Computed values

Within r²SCAN, KTa(PO₄)₂ (C2/c) is found to have a total magnetic moment of 0.00 μB/formula unit.

the rubidium iron fluoride Rb₂FeF₅ (P4/mmm) was studied in TASK, where its total magnetic moment equals 0.00 μB/formula unit.

intermetallic Ce₂Pt₄ZnPb₃ (P4̄m2) was studied in HSE06 (remark: another spin order may be lower), where its total magnetic moment equals 2.16 μB/formula unit.

Within r²SCAN, intermetallic Fe₁₁Ir₅ (P4/mmm) is found to have a total magnetic moment of 37.65 μB/formula unit.